Computed values

B1 lead(II) telluride by DFT-PBE → volume of the conventional unit cell 285.3 Å³, number of formula units Z 4
monoclinic Ta2K3AsS11 (Cc) by DFT-r2SCAN → volume of the conventional unit cell (Z = 4) 1733 Å³
tetragonal SnZnBa (P4/nmm) by DFT-r2SCAN → volume of the conventional unit cell 183.4 Å³, number of atoms in the cell 6
C54 NbSi2 (Fddd) by CHGNet 0.3.0 (machine-learned potential) → volume of the conventional unit cell (Z = 8) 353.0 Å³, volume per atom 14.71 Å³
hexagonal MgCa5 (P-6m2) by rev-vdW-DF2 → volume of the conventional unit cell 236.2 Å³, number of atoms in the cell 6, volume per atom 39.37 Å³
tetragonal FeRu3Sc4 (I4/mmm) by DFT-r2SCAN → volume of the conventional unit cell 264.4 Å³, number of atoms in the cell 16, volume per atom 16.53 Å³
hexagonal WNbS4 (P-6m2) by GFN1-xTB (tight binding) → volume of the conventional unit cell 100.8 Å³, number of atoms in the cell 6, volume per atom 16.80 Å³
tetragonal Ag2MgSrBa2 (I4/mmm) by DFT-PBEsol → volume of the conventional unit cell (Z = 4) 789.1 Å³
Cd2Ag3 (Immm) by DFT-HSE06 → volume of the conventional unit cell (10 atoms) 188.6 Å³
HgPbS2 (Cm) by PET-OMat-S (machine-learned potential) → volume of the conventional unit cell (Z = 4) 490.4 Å³
vacancy-ordered double perovskite Cs2SnCl6 (Fm-3m) by DFT (LDA) → volume of the conventional unit cell (Z = 4) 963.3 Å³
tetragonal Co7Fe (P4/mmm) by DFT-PBEsol → volume of the conventional unit cell 84.01 Å³, number of atoms in the cell 8
trigonal GaIn2As3 (P3m1) by DFT-r2SCAN → volume of the conventional unit cell 159.6 Å³, number of formula units Z 1
tetragonal Y4CS3 (I4/mmm) by DFT-r2SCAN → volume of the conventional unit cell 322.9 Å³, number of formula units Z 2, volume per atom 20.18 Å³
triclinic Cu4Pt5As (P-1) by DFT-r2SCAN → volume of the conventional unit cell 137.9 Å³, number of atoms in the cell 10
monoclinic CoPdSb4 (P21/c) by GAM → volume of the conventional unit cell (12 atoms) 270.8 Å³
tetragonal Nb2AlKO6 (P4/mmm) by DFT-PBE → volume of the conventional unit cell (Z = 1) 130.2 Å³
w-boron nitride (P63mc) by DFT-PBE → volume of the conventional unit cell 23.84 Å³, number of formula units Z 2
orthorhombic Zn11CaBa2 (Immm) by DFT-r2SCAN → volume of the conventional unit cell 611.8 Å³, number of atoms in the cell 28
monoclinic GaB3N4 (C2/m) by r2SCAN+D3(BJ) → volume of the conventional unit cell (32 atoms) 318.6 Å³
zircon-type ScPO4 (I41/amd) by DFT-PBE → volume of the conventional unit cell (Z = 4) 259.8 Å³, volume per atom 10.83 Å³
rhombohedral TiGa2CaO6 (R3) by MS-PBEl → volume of the conventional unit cell (hexagonal axes) 331.5 Å³, number of formula units Z 3, volume per atom 11.05 Å³
monoclinic CaO2 (calcium dioxide) (C2/c) by SCAN → volume of the conventional unit cell (Z = 4) 151.5 Å³
orthorhombic CsB3O5 (caesium triborate) (P212121) by r2SCAN+rVV10 → volume of the conventional unit cell (Z = 4) 469.1 Å³, volume per atom 13.03 Å³
monoclinic Sc2Sb2Se3Te3 (Cm) by PBE+D3(BJ) → volume of the conventional unit cell (20 atoms) 550.1 Å³
rhombohedral YCsTe3O8 (R-3) by PBE+D3 → volume of the conventional unit cell (hexagonal axes) 1362 Å³, number of atoms in the cell 78, volume per atom 17.46 Å³
monoclinic Mo2V2O11 (C2/c) by r2SCAN+U → volume of the conventional unit cell 1009 Å³, number of atoms in the cell 60
orthorhombic NiVTiSi3 (Amm2) by MACE-MPA-0 (machine-learned potential) → volume of the conventional unit cell 152.5 Å³, number of atoms in the cell 12, volume per atom 12.71 Å³
orthorhombic Sc4PSb3 (Cmmm) by DFT-PBEsol → volume of the conventional unit cell 364.2 Å³, number of atoms in the cell 16, volume per atom 22.76 Å³
wolframite-type scandium orthotantalate by DFT-PBEsol → volume of the conventional unit cell 139.2 Å³, number of formula units Z 2
La4In3 (R-3) by DFT-HSE06 → volume of the conventional unit cell (hexagonal axes, Z = 6) 1326 Å³
PbZrTe3 (R3m) by rev-vdW-DF2 → volume of the conventional unit cell (hexagonal axes) 483.6 Å³, number of atoms in the cell 15, volume per atom 32.24 Å³